hexagonal As4N3O6Tl (P6/mmm, No. 191); r2SCAN+rVV10; cell volume V (Z = 1) 225.3 Å³
Mo2PtCo (P3m1); r²SCAN; cell volume V (4 atoms) 58.23 Å³
monoclinic MoV5 (C2/m, No. 12); PET-OMat-S (machine-learned potential); cell volume V 165.8 Å³; number of formula units Z 2
tetragonal Ag4Mg5Rh (P4/mmm, No. 123); r²SCAN; cell volume V (10 atoms) 173.1 Å³
hexagonal zinc tin nitride (P-6m2, No. 187); r2SCAN+D3(BJ); cell volume V 58.30 Å³; number of atoms in the cell 4
rhombohedral AsInTeZn (R3m, No. 160); r2SCAN+rVV10; cell volume V (hexagonal axes, Z = 3) 338.2 Å³; volume per atom 28.18 Å³
orthorhombic Au5Ti (Cmmm, No. 65); PET-OMat-S (machine-learned potential); cell volume V 211.9 Å³; number of atoms in the cell 12
cubic F6NaNiRb2 (Fm-3m, No. 225); SevenNet-l3i5 (machine-learned potential); cell volume V (40 atoms) 621.5 Å³